Computed values

PbNa₄Si₂S₆ (C2, no. 5) by r2SCAN → conventional cell volume (26 atoms) 577.5 Å³